Simulation summary

When AlB5N5P [Amm2, orthorhombic] is calculated with PBE+D3(BJ), the unit cell volume (Z = 2) is 248.9 Å³ and the volume per atom is 10.37 Å³. We ran r²SCAN+rVV10 on TlYTe2 [R-3m, rhombohedral] and found that its unit cell volume (hexagonal axes) is 411.0 Å³ and its number of formula units Z is 3. When Li2CuAgGa4S8 [Amm2, orthorhombic] is calculated with PBEsol, the unit cell volume is 633.4 Å³, the number of formula units Z is 2 and the volume per atom is 19.79 Å³. When Zr2V3Mn [R-3m, rhombohedral] is calculated with r2SCAN, the unit cell volume (hexagonal axes) is 300.6 Å³ and the number of atoms in the cell is 18.